{"formula": "URhGa5", "sg": "P4/mmm", "xc": "PBE", "total magnetic moment [μB per formula unit]": 0.00}
{"formula": "cubic Dy11Mn12C18", "sg": "I-43m", "xc": "r2SCAN", "remark": "4f moments left out; the magnetic order is undecided", "magnetic moment per formula unit [μB]": 3.05}
{"formula": "orthorhombic BaIn2Te2S2", "sg": "F222", "xc": "r2SCAN+rVV10", "net moment [μB/formula unit]": 0.00}
{"formula": "orthorhombic Au4Bi2S", "sg": "Cmcm", "xc": "r2SCAN+rVV10", "magnetic moment per formula unit [μB]": 0.00}
{"formula": "hexagonal Yb2Al4O", "sg": "P-6m2", "xc": "r2SCAN", "magnetic moment per formula unit [μB]": 0.00}
{"formula": "hexagonal Gd6MnSn2", "sg": "P-62m", "xc": "PBE", "net magnetic moment [μB per formula unit]": 44.17}
{"formula": "monoclinic LaNi2Au3Sb4", "sg": "Cm", "xc": "r2SCAN+rVV10", "magnetic moment [μB per formula unit]": 0.00}
{"formula": "tetragonal LiCu2TaTe4", "sg": "P-42m", "xc": "r2SCAN+rVV10", "total spin moment per formula unit [μB]": 0.00}
{"formula": "CoNiO2", "sg": "R-3m", "xc": "RPBE", "net moment [μB/formula unit]": 1.0}
{"formula": "trigonal Li24MgZn7P4", "sg": "P3m1", "xc": "r2SCAN", "net magnetic moment [μB per formula unit]": 0.00}
{"formula": "tetragonal Rb2Zn2Sb2I", "sg": "I4/mmm", "xc": "r2SCAN", "total spin moment per formula unit [μB]": 0.00}
{"formula": "trigonal In5C3", "sg": "P-3m1", "xc": "r2SCAN", "net magnetic moment [μB/formula unit]": 0.00}
{"formula": "tetragonal LiInSi2As4", "sg": "I-4", "xc": "r2SCAN+rVV10", "total magnetic moment [μB per formula unit]": 0.00}
{"formula": "triclinic K2Na2Mn3O6", "sg": "P-1", "xc": "r2SCAN", "net moment [μB/formula unit]": 0.00}
{"formula": "Ti2SiCrC4", "sg": "P3m1", "xc": "v2-sregTM", "remark": "another spin order may be lower", "M_tot per f.u. [μ_B]": 1.94}
{"formula": "Rb3MnF6", "sg": "P-1", "xc": "r2SCAN", "remark": "another spin order may be lower", "total magnetic moment [μB per formula unit]": 4.0}
{"formula": "rhombohedral chromic fluoride", "sg": "R-3c", "xc": "BEEF-vdW", "remark": "in its own antiferromagnetic order", "magnetic moment [μB per formula unit]": 0.00}
{"formula": "rhombohedral PdNiF6", "sg": "R-3", "xc": "HSE12", "magnetic moment [μB/formula unit]": 2.0}
{"formula": "Li4Sr4Sb3As", "sg": "Pmn21", "xc": "r2SCAN+rVV10", "magnetic moment [μB/formula unit]": 0.00}
{"formula": "trigonal Sr2Ca5Zn2As2Se6", "sg": "P-3m1", "xc": "r2SCAN+rVV10", "M_tot per f.u. [μ_B]": 0.00}
{"formula": "orthorhombic Cr3Fe3Ir2N2", "sg": "Fmmm", "xc": "HSE06", "remark": "another spin order may be lower", "magnetic moment [μB/formula unit]": 22.19}
{"formula": "Li4CoFe3(PO4)4", "sg": "Pm", "xc": "r2SCAN+U", "net magnetic moment [μB per formula unit]": 1.00}
{"formula": "rhombohedral Cs8Ga27Sb19", "sg": "R3", "xc": "r2SCAN+rVV10", "net magnetic moment [μB/formula unit]": 0.00}
{"formula": "monoclinic ScTi3O6", "sg": "C2/c", "xc": "r2SCAN+U", "total spin moment per formula unit [μB]": 0.00}
{"formula": "tetragonal Ba4CaGe", "sg": "P4/nmm", "xc": "r2SCAN", "remark": "the magnetic order is undecided", "net moment per formula unit [μB]": 0.23}
{"formula": "tetragonal MgPdAu6", "sg": "I4/mmm", "xc": "r2SCAN", "M_tot per f.u. [μ_B]": 0.00}
{"formula": "orthorhombic AlSnF5", "sg": "P212121", "xc": "r2SCAN", "total magnetic moment [μB per formula unit]": 0.00}
{"formula": "trigonal CaLa4Ti4O15", "sg": "P-3c1", "xc": "r2SCAN", "net magnetic moment [μB/formula unit]": 0.00}
{"formula": "SnVO3F", "sg": "C2/c", "xc": "r2SCAN+rVV10", "total spin moment [μB per formula unit]": 0.00}
{"formula": "orthorhombic MgOs2O6", "sg": "Pbcn", "xc": "r2SCAN", "M_tot per f.u. [μ_B]": 0.00}
{"formula": "orthorhombic KLi2NbO4", "sg": "Ama2", "xc": "r2SCAN", "magnetic moment per formula unit [μB]": 0.00}
{"formula": "Sn3P4", "sg": "P-43m", "xc": "r2SCAN", "magnetic moment [μB per formula unit]": 0.00}